GdCr3(BO3)4 (space group R32) was studied in r²SCAN+U, where its mean Bader atomic volume of gadolinium equals 14.6 Å³, its mean Bader atomic volume of chromium equals 7.7 Å³, its mean Bader atomic volume of boron equals 1.4 Å³ and its mean Bader atomic volume of oxygen equals 12.7 Å³.
cubic Ga8As7N (space group F-43m, No. 216) was studied in DFT-r2SCAN, where its mean Bader atomic volume of gallium equals 15.7 Å³, its mean Bader atomic volume of arsenic equals 27.9 Å³ and its mean Bader atomic volume of nitrogen equals 17.2 Å³.
Within DFT-r2SCAN, cubic LaAlF6 (space group Fm-3m, No. 225) is found to have a mean Bader atomic volume of lanthanum of 19.7 Å³, a mean Bader atomic volume of aluminum of 3.0 Å³ and a mean Bader atomic volume of fluorine of 16.7 Å³.
monoclinic Sc3CSF (space group P2_1/m, No. 11) was studied in DFT-r2SCAN, where its mean Bader atomic volume of scandium equals 12.6 Å³, its mean Bader atomic volume of carbon equals 17.8 Å³, its mean Bader atomic volume of sulfur equals 25.9 Å³ and its mean Bader atomic volume of fluorine equals 11.6 Å³.
Within DFT-r2SCAN, HfTiO4 (space group I41md) is found to have a mean Bader atomic volume of hafnium of 9.9 Å³, a mean Bader atomic volume of titanium of 7.0 Å³ and a mean Bader atomic volume of oxygen of 13.0 Å³.
Cu6InAl6 (space group Immm) was studied in DFT-r2SCAN, where its mean Bader atomic volume of copper equals 16.5 Å³, its mean Bader atomic volume of indium equals 20.4 Å³ and its mean Bader atomic volume of aluminum equals 11.0 Å³.
Within DFT-r2SCAN, Sc2ZrZn (space group P4mm) is found to have a mean Bader atomic volume of scandium of 17.1 Å³, a mean Bader atomic volume of zirconium of 27.1 Å³ and a mean Bader atomic volume of zinc of 25.0 Å³.
Within r²SCAN+U+rVV10, orthorhombic Tl3CoCl6 (space group Cmc2_1, No. 36) is found to have a mean Bader atomic volume of thallium of 29.1 Å³, a mean Bader atomic volume of cobalt of 12.9 Å³ and a mean Bader atomic volume of chlorine of 31.3 Å³.
Within DFT-r2SCAN, trigonal SrPt2ZnSi2 (space group P-3m1, No. 164) is found to have a mean Bader atomic volume of strontium of 18.9 Å³, a mean Bader atomic volume of platinum of 25.5 Å³, a mean Bader atomic volume of zinc of 11.1 Å³ and a mean Bader atomic volume of silicon of 15.4 Å³.
MgFeF4 (space group Cmmm) was studied in r²SCAN+U, where its mean Bader atomic volume of magnesium equals 4.6 Å³, its mean Bader atomic volume of iron equals 9.5 Å³ and its mean Bader atomic volume of fluorine equals 13.8 Å³.
Within r²SCAN+rVV10, tetragonal NaAg5Br8 (space group I-4, No. 82) is found to have a mean Bader atomic volume of sodium of 9.4 Å³, a mean Bader atomic volume of silver of 19.0 Å³ and a mean Bader atomic volume of bromine of 30.5 Å³.
Within r²SCAN+rVV10, orthorhombic CeTe2S (space group Cmcm, No. 63) is found to have a mean Bader atomic volume of cerium of 20.8 Å³, a mean Bader atomic volume of tellurium of 31.7 Å³ and a mean Bader atomic volume of sulfur of 28.4 Å³.
triclinic RaAlSi5O2N7 (space group P1, No. 1) was studied in DFT-r2SCAN, where its mean Bader atomic volume of radium equals 29.2 Å³, its mean Bader atomic volume of aluminum equals 3.6 Å³, its mean Bader atomic volume of silicon equals 3.1 Å³, its mean Bader atomic volume of oxygen equals 15.5 Å³ and its mean Bader atomic volume of nitrogen equals 16.7 Å³.
Within r²SCAN+rVV10, CaYBi (space group I4/mmm) is found to have a mean Bader atomic volume of calcium of 16.7 Å³, a mean Bader atomic volume of yttrium of 25.0 Å³ and a mean Bader atomic volume of bismuth of 53.3 Å³.
orthorhombic C8H5ClIN3 (space group Pna2_1, No. 33) was studied in r²SCAN+rVV10, where its mean Bader atomic volume of carbon equals 10.4 Å³, its mean Bader atomic volume of hydrogen equals 6.8 Å³, its mean Bader atomic volume of nitrogen equals 12.7 Å³, its mean Bader atomic volume of iodine equals 44.1 Å³ and its mean Bader atomic volume of chlorine equals 30.3 Å³.
monoclinic BiIn2SnTe4 (space group P2/m, No. 10) was studied in r²SCAN+rVV10, where its mean Bader atomic volume of bismuth equals 27.9 Å³, its mean Bader atomic volume of indium equals 24.5 Å³, its mean Bader atomic volume of tin equals 25.7 Å³ and its mean Bader atomic volume of tellurium equals 37.4 Å³.
Within DFT-r2SCAN, orthorhombic Ba3Zn2In3 (space group Cmcm, No. 63) is found to have a mean Bader atomic volume of barium of 31.9 Å³, a mean Bader atomic volume of zinc of 25.6 Å³ and a mean Bader atomic volume of indium of 38.0 Å³.
Sc5RuZn4 (space group P4/mmm) was studied in DFT-r2SCAN, where its mean Bader atomic volume of scandium equals 11.8 Å³, its mean Bader atomic volume of ruthenium equals 25.2 Å³ and its mean Bader atomic volume of zinc equals 24.1 Å³.
Within DFT-r2SCAN, FeCo4Ni4 (space group I4/mmm) is found to have a mean Bader atomic volume of iron of 10.3 Å³, a mean Bader atomic volume of cobalt of 10.7 Å³ and a mean Bader atomic volume of nickel of 10.9 Å³.
monoclinic NpPuO6Br2 (space group C2/m, No. 12) was studied in r²SCAN+U, where its mean Bader atomic volume of neptunium equals 14.9 Å³, its mean Bader atomic volume of plutonium equals 15.4 Å³, its mean Bader atomic volume of bromine equals 33.4 Å³ and its mean Bader atomic volume of oxygen equals 16.9 Å³.
tetragonal MnSi2 (space group P4/mmm, No. 123) was studied in DFT-r2SCAN, where its mean Bader atomic volume of manganese equals 10.8 Å³ and its mean Bader atomic volume of silicon equals 13.8 Å³.
tetragonal Y4ZnIn3 (space group P4/mmm, No. 123) was studied in DFT-r2SCAN, where its mean Bader atomic volume of yttrium equals 18.3 Å³, its mean Bader atomic volume of zinc equals 27.2 Å³ and its mean Bader atomic volume of indium equals 34.4 Å³.
Within DFT-r2SCAN, cubic YRh2Ga (space group Fm-3m, No. 225) is found to have a mean Bader atomic volume of yttrium of 12.7 Å³, a mean Bader atomic volume of rhodium of 19.4 Å³ and a mean Bader atomic volume of gallium of 14.3 Å³.
Within DFT-r2SCAN, monoclinic Ca5Si4 (space group C2/m, No. 12) is found to have a mean Bader atomic volume of calcium of 15.6 Å³ and a mean Bader atomic volume of silicon of 36.5 Å³.